Formula & Symmetry & Method & Remark & Result \\
\hline
Ba$_3$Ca$_2$Ge$_2$N$_6$ & #15 & r2SCAN & - & elastic stiffness C11 152 GPa; elastic stiffness C12 64.8 GPa; elastic stiffness C13 40.8 GPa; elastic stiffness C22 95.8 GPa; elastic stiffness C23 49.1 GPa; elastic stiffness C33 119 GPa \\
C3H7CoNO7 & P212121 & r2SCAN+U+rVV10 & - & elastic stiffness C11 45.8 GPa; elastic stiffness C12 21.8 GPa; elastic stiffness C13 13.7 GPa; elastic stiffness C22 43.5 GPa; elastic stiffness C23 11.5 GPa; elastic stiffness C33 23.8 GPa \\
Ba$_5$Sr$_5$In$_2$ & #12 & r2SCAN & - & elastic stiffness C11 21.8 GPa; elastic stiffness C12 10.6 GPa; elastic stiffness C13 8.0 GPa; elastic stiffness C22 19.8 GPa; elastic stiffness C23 11.3 GPa; elastic stiffness C33 16.5 GPa \\
BaRuGaP & #129 & r2SCAN & elastically unstable & elastic stiffness C11 114 GPa; elastic stiffness C12 48.2 GPa; elastic stiffness C13 31.1 GPa; elastic stiffness C33 94.2 GPa; elastic stiffness C44 -16.5 GPa; elastic stiffness C66 65.9 GPa \\
Ca$_3$Ni$_6$Zn$_2$ & #229 & r2SCAN & - & elastic stiffness C11 133 GPa; elastic stiffness C12 64.4 GPa; elastic stiffness C44 55.3 GPa \\
monoclinic InSe & C2/m & r2SCAN+rVV10 & - & elastic stiffness C11 119 GPa; elastic stiffness C12 29.6 GPa; elastic stiffness C13 30.7 GPa; elastic stiffness C22 78.9 GPa; elastic stiffness C23 16.5 GPa; elastic stiffness C33 23.4 GPa \\
Ba2Ni2In3 & C2/m & r2SCAN & - & elastic stiffness C44 36.6 GPa; elastic stiffness C55 19.6 GPa; elastic stiffness C66 18.0 GPa; elastic stiffness C15 -4.3 GPa; elastic stiffness C25 1.9 GPa; elastic stiffness C35 9.0 GPa \\
ScHfAl6 & P4/mmm & r2SCAN & - & elastic stiffness C11 201 GPa; elastic stiffness C12 54.6 GPa; elastic stiffness C13 54.9 GPa; elastic stiffness C33 200 GPa; elastic stiffness C44 77.4 GPa; elastic stiffness C66 78.0 GPa \\
La$_4$Zr$_3$O$_{12}$ & #2 & r2SCAN & - & elastic stiffness C24 3.4 GPa; elastic stiffness C25 1.2 GPa; elastic stiffness C26 -9.8 GPa; elastic stiffness C34 6.1 GPa; elastic stiffness C35 19.3 GPa; elastic stiffness C36 -10.2 GPa \\
C$_9$H$_{13}$NOS$_2$ & #11 & r2SCAN+rVV10 & - & elastic stiffness C11 27.9 GPa; elastic stiffness C12 5.3 GPa; elastic stiffness C13 6.7 GPa; elastic stiffness C22 19.5 GPa; elastic stiffness C23 8.1 GPa; elastic stiffness C33 17.8 GPa \\
Cr$_4$Al$_{11}$ & #2 & r2SCAN & - & elastic stiffness C11 199 GPa; elastic stiffness C12 13.5 GPa; elastic stiffness C13 65.8 GPa; elastic stiffness C22 232 GPa; elastic stiffness C23 52.4 GPa; elastic stiffness C33 209 GPa \\
Pt5CuSi & P4/mmm & r2SCAN & - & elastic stiffness C11 313 GPa; elastic stiffness C12 214 GPa; elastic stiffness C13 184 GPa; elastic stiffness C33 293 GPa; elastic stiffness C44 79.0 GPa; elastic stiffness C66 124 GPa \\
C$_{11}$H$_{12}$Cl$_2$ & #2 & r2SCAN+rVV10 & - & elastic stiffness C45 0.5 GPa; elastic stiffness C46 -1.8 GPa; elastic stiffness C56 -0.9 GPa \\
CrFe$_2$Ir & #119 & r2SCAN & - & elastic stiffness C11 231 GPa; elastic stiffness C12 162 GPa; elastic stiffness C13 135 GPa; elastic stiffness C33 274 GPa; elastic stiffness C44 107 GPa; elastic stiffness C66 131 GPa \\
Sc$_2$Ni$_2$Zn$_3$ & #12 & r2SCAN & - & elastic stiffness C11 155 GPa; elastic stiffness C12 81.4 GPa; elastic stiffness C13 73.6 GPa; elastic stiffness C22 172 GPa; elastic stiffness C23 99.5 GPa; elastic stiffness C33 167 GPa \\
Ca$_2$MnO$_3$ & #71 & r2SCAN+U & - & elastic stiffness C11 241 GPa; elastic stiffness C12 73.4 GPa; elastic stiffness C13 77.7 GPa; elastic stiffness C22 230 GPa; elastic stiffness C23 72.3 GPa; elastic stiffness C33 236 GPa \\
Bi$_4$ZnO$_9$ & #13 & r2SCAN & - & elastic stiffness C11 132 GPa; elastic stiffness C12 63.6 GPa; elastic stiffness C13 68.1 GPa; elastic stiffness C22 142 GPa; elastic stiffness C23 66.9 GPa; elastic stiffness C33 142 GPa \\
Sc6C3S2 & C2/m & r2SCAN & - & elastic stiffness C11 230 GPa; elastic stiffness C12 60.9 GPa; elastic stiffness C13 52.5 GPa; elastic stiffness C22 235 GPa; elastic stiffness C23 53.6 GPa; elastic stiffness C33 194 GPa \\
GdFe$_3$(BO$_3$)$_4$ & #155 & r2SCAN+U and HSE06 & - & elastic stiffness C11 338 GPa; elastic stiffness C12 188 GPa; elastic stiffness C13 111 GPa; elastic stiffness C33 214 GPa; elastic stiffness C44 50.5 GPa; elastic stiffness C14 28.8 GPa \\
La$_3$SnTe$_2$ & #71 & r2SCAN+rVV10 & - & elastic stiffness C44 17.6 GPa; elastic stiffness C55 62.5 GPa; elastic stiffness C66 18.4 GPa \\
Ba2Gd2Si4O13 & C2/c & r2SCAN & - & elastic stiffness C46 -7.5 GPa \\
Mg$_8$Ga$_2$Al & #71 & r2SCAN & - & elastic stiffness C44 29.9 GPa; elastic stiffness C55 5.1 GPa; elastic stiffness C66 28.8 GPa \\
Ca$_2$Sn$_2$S$_5$ & #36 & r2SCAN+rVV10 & - & elastic stiffness C44 3.8 GPa; elastic stiffness C55 31.8 GPa; elastic stiffness C66 10.8 GPa \\
Ca$_3$Ni$_7$C$_2$ & #166 & r2SCAN & - & elastic stiffness C11 195 GPa; elastic stiffness C12 101 GPa; elastic stiffness C13 56.1 GPa; elastic stiffness C33 233 GPa; elastic stiffness C44 44.2 GPa; elastic stiffness C14 4.6 GPa \\